| formula | space group | theory | unit cell volume (12 atoms) [Å³] |
|---|---|---|---|
| WMgSe<sub>4</sub> | P2/c, monoclinic | DFT (PBEsol) | 277.1 |